First-principles data

compound, space group, method, remark, result, measured
V2B, I4/mcm, r²SCAN, -, size of the B NMR quadrupolar coupling C_Q 1.23 MHz; max. NQR freq. (B) 0.617 MHz, -
KC2O2N5, P-1, r²SCAN, -, energy above the convex hull 669 meV per atom; cohesive energy (E_coh) 4.59 eV per atom; D_calc 2.11 g/cc, -
Pt, R-3m, r²SCAN, -, D_calc 21.1 g/cc, Pt (Fm-3m): density 21.4 g/cm³ (at STP)
amorphous Ba0.6Zr0.4O1.4 on GaN, -, r²SCAN with hybrid band edges, a learned potential made the glass; this method failed a lab check: barrier for electrons, electron tunneling barrier 1.75 eV, -
Ba3CaTc2O9, P-3m1, r²SCAN, -, minimum technetium–oxygen bond distance d_min 1.90 Å; minimum calcium–oxygen bond distance d_min 2.25 Å; minimum barium–oxygen bond distance d_min 2.88 Å, -
MgGeSe2, P-3m1, r²SCAN, -, calculated energy gap 1.13 eV, -
Ni14IrCu, Amm2, HSE, -, calculated energy gap 0.00 eV, -
zinc-blende ZnPo, -, HSE06+D3, -, ΔE_f -0.27 eV per atom, -